DFT results

Task: estimate the SevenNet-0 (machine-learned potential) result for monoclinic BiGeIn (space group Cm) (remark: doubtful: it relaxed to a cell whose proportions differ from the given one's by over 8%).
Answer: cell volume V (6 atoms) 164.0 Å³ and volume per atom 27.33 Å³

Task: estimate the r²SCAN result for orthorhombic In2OTe (space group Ima2).
Answer: unit cell volume (Z = 4) 480.9 Å³ and volume per atom 30.06 Å³

Task: estimate the LAK result for MgTiNi4 (space group F-43m).
Answer: cell volume V 309.4 Å³ and number of atoms in the cell 24

Task: estimate the r²SCAN result for orthorhombic CrCsMnN4Sr (space group Pbcm).
Answer: volume of the conventional unit cell 536.3 Å³ and number of formula units Z 4